formula; space group; system; functional; result
3R-NbSe2; -; +1% biaxial strain parallel to (0001), zero out-of-plane strain; r2SCAN+D3(BJ); frequency of the lowest Γ-point optical mode (negative values denote imaginary frequencies) 131.8 1/cm
wurtzite-kesterite Cu2ZnSiS4; -; -2% [100] uniaxial strain; GGA-PBEsol; "frequency of the lowest Γ-point optical mode (negative values denote imaginary frequencies) 65.67 1/cm; average high-frequency dielectric constant 7.767; static refractive index n(0) averaged over directions 2.787"
LiSr2AgO4; P4/mmm, no. 123; +3% [001] uniaxial strain; r²SCAN; frequency of the lowest Γ-point optical mode (negative values denote imaginary frequencies) 89.22 1/cm
AgScSnO4; I-4, no. 82; -; SevenNet-l3i5 (machine-learned potential); frequency of the lowest Γ-point optical mode (negative values denote imaginary frequencies) 48.59 1/cm
PdPtSn2S8; P-1; +2.4% biaxial strain in the (100) plane; rVV10; frequency of the lowest Γ-point optical mode (negative values denote imaginary frequencies) 69.06 1/cm
TaWMoP3; R3, no. 146; -; r²SCAN; frequency of the lowest Γ-point optical mode (negative values denote imaginary frequencies) 151.2 1/cm
RhPt8; I4/mmm, no. 139; -; MACE-MPA-0 (machine-learned potential); frequency of the lowest Γ-point optical mode (negative values denote imaginary frequencies) 86.17 1/cm
LaZrPt2Ge2; P-3m1; -; SevenNet-l3i5 (machine-learned potential); frequency of the lowest Γ-point optical mode (negative values denote imaginary frequencies) -56.63 1/cm
RbKPtH2; R3m, no. 160; -; MACE-MPA-0+D3(BJ) (machine-learned potential); frequency of the lowest Γ-point optical mode (negative values denote imaginary frequencies) 63.91 1/cm
ZnIn4N4S; R3m, no. 160; ε_biax = -2% in the (0001) plane; r²SCAN; frequency of the lowest Γ-point optical mode (negative values denote imaginary frequencies) 41.26 1/cm
MgScPtRh; F-43m, no. 216; -; PET-MAD-S 1.6 (machine-learned potential); frequency of the lowest Γ-point optical mode (negative values denote imaginary frequencies) 131.5 1/cm
double perovskite K2LiAlH6; -; P = 4.5 GPa; LDA; "frequency of the lowest Γ-point optical mode (negative values denote imaginary frequencies) 185.9 1/cm; average high-frequency dielectric constant 3.936; static refractive index n(0) averaged over directions 1.984; birefringence (ne − no) 0.000"
WMo8; I4/mmm, no. 139; ε_biax = +2.4% in the (100) plane; r²SCAN; frequency of the lowest Γ-point optical mode (negative values denote imaginary frequencies) 115.5 1/cm
TaZr2S6; P-3m1, no. 164; lattice fixed to that of TaZr2Se6; r2SCAN+D3(BJ); frequency of the lowest Γ-point optical mode (negative values denote imaginary frequencies) 13.14 1/cm
ordered SiS0.5Se1.5; C2, no. 5; -; PET-OMat-S (machine-learned potential); "frequency of the lowest Γ-point optical mode (negative values denote imaginary frequencies) 57.84 1/cm; Tr(κL)/3 at 300 K 5.320 W m⁻¹ K⁻¹; Tr(κL)/3 at 300 K with zero isotopic mass variance 5.499 W m⁻¹ K⁻¹"
hexagonal WC; P-6m2, no. 187; sheared by +6.75% between the [0001] and [11-20] axes; HSE; frequency of the lowest Γ-point optical mode (negative values denote imaginary frequencies) 513.8 1/cm
ScAg2Si2; I4/mmm, no. 139; -; optPBE-vdW; frequency of the lowest Γ-point optical mode (negative values denote imaginary frequencies) 67.53 1/cm
CoNi2; I4/mmm, no. 139; ε_biax = +0.5% in the (001) plane; EAM (force field); frequency of the lowest Γ-point optical mode (negative values denote imaginary frequencies) 149.6 1/cm
rock-salt InN; Fm-3m; -1.6% biaxial strain in the (110) plane; PET-OMAD-S (machine-learned potential); frequency of the lowest Γ-point optical mode (negative values denote imaginary frequencies) 292.1 1/cm
InAlSe2; R3m; -; PET-OMAD-S (machine-learned potential); frequency of the lowest Γ-point optical mode (negative values denote imaginary frequencies) 39.93 1/cm
K2WOCl5; I4mm, no. 107; lattice fixed to that of Rb2WOCl5; r²SCAN; frequency of the lowest Γ-point optical mode (negative values denote imaginary frequencies) -43.83 1/cm
Cu3TiS2Te2; Cmm2, no. 35; -; PET-OMAD-S (machine-learned potential); frequency of the lowest Γ-point optical mode (negative values denote imaginary frequencies) 61.20 1/cm
B2 FeSi; -; ε_biax = -1% in the (110) plane; HSE; frequency of the lowest Γ-point optical mode (negative values denote imaginary frequencies) 310.7 1/cm
W2AlC; P63/mmc; -; r²SCAN; frequency of the lowest Γ-point optical mode (negative values denote imaginary frequencies) 55.50 1/cm
ordered ZrS0.5Se1.5; P-3m1, no. 164; -; BEEF-vdW; frequency of the lowest Γ-point optical mode (negative values denote imaginary frequencies) 57.05 1/cm
PbBiO2F; P21/m, no. 11; -; r²SCAN; "frequency of the lowest Γ-point optical mode (negative values denote imaginary frequencies) 47.66 1/cm; average high-frequency dielectric constant 4.622; static refractive index n(0) averaged over directions 2.150"
Rb2HfCl2I4; C2/m, no. 12; +0.5% [100] uniaxial strain; r²SCAN; frequency of the lowest Γ-point optical mode (negative values denote imaginary frequencies) 10.55 1/cm
Ca3Fe2PbO9; P-3m1; on the lattice of Ba3Fe2PbO9; GGA-PBEsol; frequency of the lowest Γ-point optical mode (negative values denote imaginary frequencies) -181.8 1/cm
LuGaSe2; R-3m, no. 166; -; WC; frequency of the lowest Γ-point optical mode (negative values denote imaginary frequencies) 63.76 1/cm
CaO2; Immm, no. 71; -; optB88-vdW; frequency of the lowest Γ-point optical mode (negative values denote imaginary frequencies) 221.5 1/cm
Ba2LaAsO6; C2/m, no. 12; -; r²SCAN; "frequency of the lowest Γ-point optical mode (negative values denote imaginary frequencies) 67.54 1/cm; average high-frequency dielectric constant 4.194; static refractive index n(0) averaged over directions 2.048"
BeZn3Te4; P-4m2, no. 115; ε_biax = -1.2% in the (100) plane; GGA-PBEsol; "frequency of the lowest Γ-point optical mode (negative values denote imaginary frequencies) 47.25 1/cm; average high-frequency dielectric constant 8.620; static refractive index n(0) averaged over directions 2.936"